Computed values

[PET-OMAD-S (machine-learned potential)] Ru2Si in Pnma, No. 62: unit-cell volume (12 atoms) = 154.0 Å³, volume per atom = 12.83 Å³